## RuNi3Si8 [Pm-3m]
DFT-PBEsol results
cell volume: 161.3 Å³
number of formula units Z: 1

## N₃Ta₂V [P6₃/mmc]
DFT-PBEsol results
cell volume (Z = 2): 119.2 Å³

## 4H-I₂Pb
optB86b-vdW results
cell volume (6 atoms): 253.6 Å³

## LaZr4S8 [R-3m]
DFT (r2SCAN) results
cell volume (hexagonal axes): 946.9 Å³
number of atoms in the cell: 39

## CsK2As [Fm-3m]
DFT (r2SCAN) results
cell volume: 565.6 Å³
number of formula units Z: 4
volume per atom: 35.35 Å³

## BaMgO₈Sn₂Sr₂ [P-3m1]
DFT (r2SCAN) results
cell volume: 214.7 Å³
number of atoms in the cell: 14
volume per atom: 15.33 Å³

## Lu₁₅MgO₄₀SbTi₇ [P1]
r2SCANh results
cell volume (Z = 1): 884.5 Å³

## Ag₂AlSbSr [I4mm]
PET-OMat-S (machine-learned potential) results
cell volume: 242.8 Å³
number of formula units Z: 2
volume per atom: 24.28 Å³

## BiFeV [F-43m]
AM05 results
cell volume (Z = 4): 199.9 Å³
volume per atom: 16.66 Å³

## La₄MgOP₄ [P-43m]
DFT (LDA) results
cell volume: 233.0 Å³
number of atoms in the cell: 10

## Ga₆N₈SiZn [Pm]
MACE-MPA-0+D3(BJ) (machine-learned potential) results
cell volume: 178.7 Å³
number of atoms in the cell: 16
volume per atom: 11.17 Å³

## Ag₂LuPd [P4/mmm]
DFT-PBEsol results
cell volume (4 atoms): 72.12 Å³

## InRh₁₂Sb₁₀Se₁₃ [P3]
r2SCAN+rVV10 results
cell volume: 709.9 Å³
number of formula units Z: 1
volume per atom: 19.72 Å³

## CeN₂Sr [R-3m]
DFT (r2SCAN) results
cell volume (hexagonal axes, 12 atoms): 205.7 Å³

## As₃LaZn₃ [Cm]
DFT (r2SCAN) results
cell volume: 1562 Å³
number of formula units Z: 10
volume per atom: 22.31 Å³

## Cd₂GaLiS₄ [I-42m]
hybrid DFT (HSE06) results
cell volume: 364.8 Å³
number of formula units Z: 2

## CdGeRb₂Te₄ [I-42m]
DFT-PBEsol results
cell volume (Z = 2): 545.5 Å³

## AgN₄Sc₂Ti [P-6m2]
PET-MAD-S 1.6 (machine-learned potential) results
cell volume (8 atoms): 103.8 Å³
volume per atom: 12.97 Å³

## SbTeZn [Pmn2₁]
AM05 results
cell volume (6 atoms): 154.2 Å³

## Si2Sb2TeS5 [P1]
r2SCAN+D3(BJ) results
cell volume: 249.7 Å³
number of formula units Z: 1

## CeNb₂Sb₄ [P2₁/m]
r2SCAN+rVV10 results
cell volume: 702.0 Å³
number of atoms in the cell: 28
volume per atom: 25.07 Å³

## InNaSe₂ [C2/m]
DFT-PBEsol results
cell volume (8 atoms): 190.5 Å³

## CSn₇ [P-43m]
GFN1-xTB (tight binding) results
cell volume (Z = 1): 224.5 Å³

## Al₃IrNiRhZr₃ [P-6]
DFT (r2SCAN) results
cell volume (Z = 1): 150.8 Å³